Calculated properties

Calculations on W(111) (Im-3m) grown on hexagonal BN(0001) with r2SCAN+rVV10 yield a closest atomic contact across the interface of 2.38 angstrom and an interfacial dipole of 1.01 eV.
With r2SCAN, we obtain for potassium europium double molybdate (P-1) an opposite-spin valence band edge below the VBM of 0.08 eV and an energy of the other spin channel's band edge above the conduction band minimum of 3.36 eV.